GaAl₂B₃Sb₆ in P3m1, #156
functional: MACE-MPA-0 (machine-learned potential)
volume of the unit cell (12 atoms): 284.7 Å³

Y₃AsS₂ in P-3m1, #164
functional: r2SCAN+D3(BJ)
conventional cell volume (6 atoms): 131.7 Å³

FeW₃ in Fm-3m, #225
functional: MACE-MPA-0 (machine-learned potential)
unit cell volume: 240.2 Å³
number of atoms in the cell: 16
volume per atom: 15.01 Å³

Ho3GaTe2 in Immm
functional: r2SCAN+rVV10
volume of the unit cell (Z = 2): 327.1 Å³
volume per atom: 27.26 Å³

LuInO3 in Pnma
functional: DFT (PBE)
volume of the conventional unit cell: 256.4 Å³
number of formula units Z: 4
volume per atom: 12.82 Å³

SrZnGa in Imm2
functional: HSE03+SOC
cell volume (Z = 4): 290.7 Å³
volume per atom: 24.23 Å³

RbNiSe₂ in I-4m2, #119
functional: hybrid DFT (HSE06)
unit-cell volume: 209.3 Å³
number of atoms in the cell: 8

MoSeS in P-3m1, #164
functional: PBE+D3(BJ)
volume of the conventional unit cell: 221.5 Å³
number of formula units Z: 4

CuVF₆ in P-1, #2
functional: DFT (r2SCAN)
unit cell volume (Z = 1): 96.96 Å³
volume per atom: 12.12 Å³

CuCo₃Pd₂Se₈ in R3m, #160
functional: DFT (r2SCAN)
unit cell volume (hexagonal axes, Z = 3): 779.9 Å³

RbSnPS₄ in P2₁/m, #11
functional: r2SCAN+rVV10
volume of the conventional unit cell: 357.8 Å³
number of atoms in the cell: 14

SrMn₂P₂ in P-3m1, #164
functional: DFT (PBEsol)
unit cell volume: 86.89 Å³
number of formula units Z: 1

HfTiRh₂As₂ in P-4m2, #115
functional: SOGGA11
conventional cell volume: 107.4 Å³
number of atoms in the cell: 6
volume per atom: 17.91 Å³

BaSiO₃ in P-1, #2
functional: DFT (r2SCAN)
unit cell volume (Z = 6): 486.9 Å³

PdIn₂ in I4/mmm, #139
functional: DFT (PBEsol)
cell volume (Z = 2): 115.7 Å³

TlGeSbBr₆ in P312, #149
functional: SCAN+rVV10
unit cell volume (Z = 1): 313.4 Å³

kravtsovite (PdAg₂S)
functional: MACE-MPA-0 (machine-learned potential)
volume of the unit cell: 285.4 Å³
number of atoms in the cell: 16

Ce₄Te₃S₄ in C2/m, #12
functional: r2SCAN+rVV10
unit-cell volume: 683.1 Å³
number of atoms in the cell: 22
volume per atom: 31.05 Å³

CoTe in P6₃/mmc, #194
functional: MACE-MPA-0 (machine-learned potential)
unit cell volume (4 atoms): 70.73 Å³

Eu₄SSe₂Te in Cmmm, #65
functional: SevenNet-l3i5 (machine-learned potential)
volume of the conventional unit cell: 471.6 Å³
number of atoms in the cell: 16

CsI₃ in R-3m, #166
functional: r2SCAN+rVV10
cell volume (hexagonal axes): 546.4 Å³
number of formula units Z: 3

La₈Bi₃I₈ in P-3m1, #164
functional: DFT (r2SCAN)
cell volume V (19 atoms): 807.1 Å³
volume per atom: 42.48 Å³

full-Heusler FeCo₂Ga
functional: DFT (PBEsol)
unit cell volume (16 atoms): 178.8 Å³

TiPtSn in P63/mmc
functional: DFT (r2SCAN)
cell volume V (Z = 2): 105.3 Å³

BaSr5S2Te2Se2 in Pm
functional: DFT (r2SCAN)
cell volume (Z = 1): 396.7 Å³

ZrSeHI in Cm, #8
functional: PET-OMAD-S+D3(BJ) (machine-learned potential)
cell volume V: 150.9 Å³
number of atoms in the cell: 8

YScO₃ in P3m1, #156
functional: DFT (PBEsol)
volume of the unit cell (5 atoms): 60.42 Å³

β-V₂H in C2/m, #12
functional: HSEsol
unit-cell volume: 54.70 Å³
number of formula units Z: 2
volume per atom: 9.116 Å³

MgAu₂In₂ in Pmmn, #59
functional: DFT (r2SCAN)
unit cell volume: 212.0 Å³
number of formula units Z: 2

B₂AsP in P-4m2, #115
functional: MS2
volume of the unit cell (Z = 1): 50.17 Å³

PdInBi in F-43m, #216
functional: DFT (r2SCAN)
volume of the unit cell: 289.3 Å³
number of atoms in the cell: 12
volume per atom: 24.11 Å³

2H-WSe₂
functional: PBE+D3(BJ)
conventional cell volume: 119.2 Å³
number of formula units Z: 2